* GeO5Y2 (C2/c): an optimally tuned hybrid (PBE-based, with a spin-orbit correction) computed optimally tuned hybrid-functional separation between the lowest direct gap and the fundamental gap 0.00 eV